Computed values

## Y2SiSe (I41/amd), temperature: 300, mass of: Se, mass: 32.0
Boltzmann equation in r2SCAN, with Se's mass set to 32 results
remark: without scattering by electrons; metallic, and in good metals electrons carry most of the heat; the lattice part leaves out scattering by electrons, so may be too high
lattice thermal conductivity along b at 300 K by the Boltzmann equation in r2SCAN, with one element's mass changed: 20.68 W/(m K)
lattice thermal conductivity along c at 300 K by the Boltzmann equation in r2SCAN, with one element's mass changed: 13.18 W/(m K)